At the r2SCAN+rVV10 level, NaErCl4 (P2/c) shows an electron effective mass m* of 1.80 m₀.
At the r2SCAN meta-GGA level, Ba2Cu2F7 (P-1) shows an electron effective mass m* of 33.00 m₀.
At the r2SCAN meta-GGA level, NaPbTaO5 (C2/c) shows an electron effective mass m* of 0.37 m₀.
According to r2SCAN+U, monoclinic SrLaCoFeO6 (#8) has an electron effective mass m* of 0.70 m₀.
At the r2SCAN+rVV10 level, monoclinic C20H14Br2 (#14) shows an electron effective mass m* of 7.00 m₀.
According to DFT-LDA, orthorhombic BeCd3Se2Te2 (#35) has an electron effective mass m* of 0.10 m₀.
At the r2SCAN meta-GGA level, orthorhombic Pb3TeO4I2 (#38) shows an electron effective mass m* of 0.44 m₀.
According to PBEsol+D3(BJ), triclinic C13H6Se12 (#2) (remark: doubtful: the gap is so narrow that the bands may be inverted) has an electron effective mass m* of 1.84 m₀.
At the r2SCAN meta-GGA level, β-Ge3N4 shows an electron effective mass m* of 0.27 m₀.
At the r2SCAN meta-GGA level, rhombohedral Li3Sc3TiS8 (#166) shows an electron effective mass m* of 1.30 m₀.
According to HISS, monoclinic Ca3La3As2PS3 (#8) (remark: doubtful) has an electron effective mass m* of 0.33 m₀.
At the r2SCAN+rVV10 level, tetragonal GeO (#87) shows an electron effective mass m* of 0.88 m₀.
At the r2SCAN+U level, tetragonal CrSnGeO6 (#102) shows an electron effective mass m* of 6.50 m₀.
At the r2SCAN meta-GGA level, monoclinic Mg2Hg2Zn3S7 (#8) shows an electron effective mass m* of 0.20 m₀.